Boltzmann equation in r2SCAN run on orthorhombic ZnGeN2 finished: wave-like tunneling fraction of the lattice thermal conductivity at 300 K from the Boltzmann transport equation with r2SCAN = 0.32 %, κph anisotropy ratio (max/min, 300 K, r2SCAN-BTE) = 1.07, smallest principal value of the lattice thermal conductivity tensor at 300 K from the Boltzmann transport equation with r²SCAN = 61.88 W/m·K, r2SCAN BTE mode-averaged phonon linewidth normalized by frequency at 300 K = 0.73 %, κl,avg at T = 300 K (r²SCAN) = 64.0 W/m·K
Boltzmann equation in r2SCAN+rVV10 run on alpha-As2Se3 finished: wave-like tunneling fraction of the lattice thermal conductivity at 300 K from the Boltzmann transport equation with r2SCAN = 4.42 %, κph anisotropy ratio (max/min, 300 K, r2SCAN-BTE) = 4.79, smallest principal value of the lattice thermal conductivity tensor at 300 K from the Boltzmann transport equation with r²SCAN = 0.69 W/m·K, r2SCAN BTE mode-averaged phonon linewidth normalized by frequency at 300 K = 1.19 %, r²SCAN+rVV10 κl,avg at T = 300 K = 1.9 W/m·K; vs measured: As2Se3 (phase not stated): thermal conductivity = 1.4 W/(m K) (298 K)